Compound & Space group & System & Functional & Remark & Result \\
\hline
tetragonal SrCa$_{2}$F$_{6}$ & I4/mmm & at 300 kelvin & r²SCAN & - & frequency below which heat is carried (50%) 86 cm-1; frequency below which heat is carried (90%) 244 cm-1 \\
orthorhombic EuMgGe & Pnma & - & r²SCAN & - & nearest neighbours (Mg–Ge) 2.77 Å; nearest neighbours (Eu–Ge) 3.17 Å \\
trigonal K$_{3}$LiZn$_{2}$F$_{8}$ & P-3m1 & - & r²SCAN & - & electron density of states mass 0.67 m_e; effective density of conduction states at 300 K 1.4e+19 per cm³; distance to the next conduction band 2.25 eV; hole mass 7.4 m_e; hole density of states mass 24 m_e; effective density of valence states at 300 K 2.9e+21 per cm³ \\
hexagonal La$_{3}$CuGeSe$_{7}$ & P6$_{3}$ & point defect F$_\text{Se}$, 6c (0.1, 0.58, 0.26) & r2SCAN+rVV10 with HSE06 band edges & - & transition level above valence band (+1/-1) 1.07 eV; transition level below conduction band (+1/-1) 1.08 eV \\
hexagonal MoCrGaC & P6$_{3}$mc & - & r²SCAN & - & colour CIELAB (L*) 75; colour CIELAB (a*) 2; colour CIELAB (b*) 2; colour CIELAB (C*) 3 \\
CaCoIn4 & Cmcm & - & r²SCAN & - & nearest neighbours (Co–In) 2.61 Å; nearest neighbours (In–In) 3.01 Å; nearest neighbours (Ca–In) 3.27 Å \\
tetragonal MgInAlSe$_{4}$ & I-4 & point defect Ge$_\text{Al}$, on 1 of 8 sublattice sites & N12 & doubtful: the moment doesn't fit the electron count, so bands are partly filled on this k-mesh & net spin moment of the cell 0.751 μB; largest spin moment on one atom 0.115 μB \\
Rb2Ra2SO2 & C2/m & - & vdW-DF2 & - & highest zone-centre vibration of the computed cell 310.3 cm⁻¹ \\
monoclinic C$_{3}$H$_{3}$NOS$_{2}$ & P2$_{1}$/c & - & r2SCAN+rVV10 shifted to the HSE06 gap & - & onset of direct absorption at 1 per μm 3.54 eV; calculated onset above band gap 0.12 eV; onset of direct absorption at 10 per μm 3.62 eV; direct absorption at 589 nm 0.00 per μm; efficiency of an ideal solar cell 0.5 μm thick by direct absorption 1.2 % \\
Rb2MnZr3S8 & R3m & - & r2SCAN+rVV10 & - & electron density of states mass 2.4 m_e; effective density of conduction states at 300 K 9.3e+19 per cm³; distance to the next conduction band of its spin 0.01 eV; hole mass 2.4 m_e; hole density of states mass 4.9 m_e; effective density of valence states at 300 K 2.8e+20 per cm³ \\
monoclinic BaIrAuBi$_{2}$ & P2$_{1}$/m & - & r2SCAN+rVV10 & - & permittivity at 633 nm (ε1) -0.63; permittivity at 633 nm (ε2) 15 \\
orthorhombic WMoBeB & Amm2 & - & r²SCAN & - & interband ε2 (3 eV) 16; interband ε2 (5 eV) 18 \\
Ni5Zn & P-62m & - & r²SCAN & - & formation energy -0.03 eV per atom \\
tetragonal RhPt$_{4}$ & I4/m & - & r²SCAN & - & field gradient's asymmetry (Rh) 0.00 \\
Pd6AuAl2 & Fmmm & - & r²SCAN & - & states at the Fermi level 0.35 per eV per atom \\
monoclinic Ti$_{3}$O$_{3}$N$_{2}$ & Cm & - & r²SCAN & - & mean Bader charge (Ti) 2.23 e; mean Bader charge (O) -1.22 e; mean Bader charge (N) -1.51 e \\